Calculated properties

With DFT (r2SCAN), we obtain for La₂Ga₂Ge₃ in C2/m a net magnetic moment of 0.00 μB/atom.

Calculations on AgSbTeSe in Cm with r2SCAN+rVV10 yield a plasmonic quality −ε1/ε2 at 633 nm of 0.46, a sunlight absorbed by an opaque piece of 44 %, a width of hyperbolic range of 0.74 eV and a mean interband ε2 from 800 to 2500 nm of 40.

Calculations on C₁₅H₁₇NO₃ in P2₁ with r2SCAN+rVV10 yield a mean Bader charge (C) of 0.19 e, a mean Bader charge (H) of 0.05 e, a mean Bader charge (O) of -0.97 e and a mean Bader charge (N) of -0.71 e.

Calculations on ScSe₃ in Cmcm with optB86b-vdW yield a volume of 21.1 Å³/atom.

Calculations on LiSmO₂ in P2₁/c with hybrid DFT (HSE06) (remark: 4f levels left out) yield a calculated band gap of 5.20 eV.

With r2SCAN+rVV10, we obtain for the (11-1) surface of OsSbS in P21/c a surface energy of 1.52 J/m2.

Calculations on a (001)-oriented surface of IrBi₂ in C2/m (film thickness 11.7 Å) with MGGAC yield a calculated band gap of 0.00 eV. Experiment gives bulk IrBi2 (monoclinic, P21/c) a band gap of 0 eV (a metal, no gap).

Calculations on LiCd₄Ge₅O₁₄(OH) in P1̄ with DFT (r2SCAN) yield a hole mass (at 13° from the normal to the ab plane) of 6.4 m_e, a hole mass (at 18° from [110]) of 10 m_e and a hole mass (at 13° from [1−10]) of 18 m_e.